- Ti$_{6}$MoRu$_{5}$ (Immm): r²SCAN mean Bader basin volume (Ti) 9.3 Å³, mean Bader basin volume (Mo) 18.8 Å³, mean Bader basin volume (Ru) 20.0 Å³
- Hf5TiIn4 (P4/mmm): r²SCAN mean Bader basin volume (Hf) 19.9 Å³, mean Bader basin volume (Ti) 14.4 Å³, mean Bader basin volume (In) 24.4 Å³
- La$_{2}$Rh$_{3}$AuAs$_{4}$ (P$\bar{4}$m2): r²SCAN mean Bader basin volume (La) 21.1 Å³, mean Bader basin volume (Rh) 18.6 Å³, mean Bader basin volume (Au) 21.0 Å³, mean Bader basin volume (As) 18.4 Å³
- RhIrZnGe (F$\bar{4}$3m): r²SCAN mean Bader basin volume (Rh) 15.2 Å³, mean Bader basin volume (Ir) 17.9 Å³, mean Bader basin volume (Zn) 9.7 Å³, mean Bader basin volume (Ge) 11.8 Å³
- Zr$_{3}$Rh$_{2}$Ir (Cmmm): r²SCAN mean Bader basin volume (Zr) 13.2 Å³, mean Bader basin volume (Rh) 21.4 Å³, mean Bader basin volume (Ir) 23.9 Å³
- La$_{2}$Au$_{3}$Zn (Fmmm): r²SCAN mean Bader basin volume (La) 22.1 Å³, mean Bader basin volume (Au) 27.0 Å³, mean Bader basin volume (Zn) 17.8 Å³
- Sm(IO3)3 (P21/c): r²SCAN mean Bader basin volume (Sm) 14.9 Å³, mean Bader basin volume (I) 17.7 Å³, mean Bader basin volume (O) 15.3 Å³
- Y$_{2}$NiAg$_{3}$ (Pmm2): r²SCAN mean Bader basin volume (Y) 16.4 Å³, mean Bader basin volume (Ni) 19.6 Å³, mean Bader basin volume (Ag) 24.4 Å³
- ScGe (Cmcm): r²SCAN mean Bader basin volume (Sc) 12.0 Å³, mean Bader basin volume (Ge) 26.1 Å³
- Ba$_{2}$CaWO$_{6}$ (barium calcium tungsten oxide) (C2/m): r²SCAN mean Bader basin volume (Ba) 22.9 Å³, mean Bader basin volume (Ca) 10.9 Å³, mean Bader basin volume (W) 8.4 Å³, mean Bader basin volume (O) 13.9 Å³
- ZnTiSiO$_{5}$ (Cc): r²SCAN mean Bader basin volume (Zn) 11.0 Å³, mean Bader basin volume (Ti) 6.9 Å³, mean Bader basin volume (Si) 2.8 Å³, mean Bader basin volume (O) 14.6 Å³
- CaYMn$_{2}$O$_{6}$ (Pmc2$_{1}$): r2SCAN+U mean Bader basin volume (Ca) 11.2 Å³, mean Bader basin volume (Y) 11.9 Å³, mean Bader basin volume (Mn) 7.0 Å³, mean Bader basin volume (O) 11.9 Å³
- Y$_{2}$Ta$_{2}$C$_{3}$ (C2/m): r²SCAN mean Bader basin volume (Y) 14.3 Å³, mean Bader basin volume (Ta) 17.4 Å³, mean Bader basin volume (C) 15.1 Å³
- LaNiAuSn2 (P4/nmm): r²SCAN mean Bader basin volume (La) 23.0 Å³, mean Bader basin volume (Ni) 16.9 Å³, mean Bader basin volume (Au) 24.4 Å³, mean Bader basin volume (Sn) 22.8 Å³
- Sr$_{5}$Fe$_{5}$O$_{14}$ (Pmmm): r2SCAN+U mean Bader basin volume (Sr) 15.4 Å³, mean Bader basin volume (Fe) 7.7 Å³, mean Bader basin volume (O) 12.3 Å³
- ScPd$_{4}$Au$_{5}$ (P$\bar{1}$): r²SCAN mean Bader basin volume (Sc) 9.9 Å³, mean Bader basin volume (Pd) 16.2 Å³, mean Bader basin volume (Au) 18.1 Å³